Al4Se3S3 (space group P1) / r2SCAN / unit cell volume (10 atoms) 236.8 Å³
tetragonal Fe2B (space group I4/mcm) / LDA (remark: doubtful) / unit cell volume 98.76 Å³ / number of atoms in the cell 12
Ni2GeSi (space group Pmm2) / MACE-MPA-0 (machine-learned potential) (remark: doubtful) / unit cell volume 49.48 Å³ / number of atoms in the cell 4 / volume per atom 12.37 Å³
Cs2AgBiCl6 double perovskite (space group Fm-3m) / r2SCAN / unit cell volume (40 atoms) 1265 Å³
VCrC (space group P21212) / r2SCAN / unit cell volume 122.9 Å³ / number of atoms in the cell 12
LaPtSiN (space group P4/nmm) / HSE06 / unit cell volume 132.2 Å³ / number of atoms in the cell 8
HfZrTi4N6 (space group C2/m) / PBEsol / unit cell volume (Z = 2) 243.3 Å³ / volume per atom 10.14 Å³
CdFeIr2 (space group Fm-3m) / SOGGA / unit cell volume (16 atoms) 233.2 Å³ / volume per atom 14.58 Å³
perovskite SmScO3 / revPBE+D3 / unit cell volume (20 atoms) 253.4 Å³ / volume per atom 12.67 Å³
HfPt2Se4Te2 (space group Cm) / rev-vdW-DF2 / unit cell volume (18 atoms) 434.9 Å³
C (space group R-3m) / GFN1-xTB (tight binding) / unit cell volume (hexagonal axes, 12 atoms) 103.3 Å³
Ta3Hf2W3 (space group Immm) / PBEsol / unit cell volume (16 atoms) 280.4 Å³ / volume per atom 17.52 Å³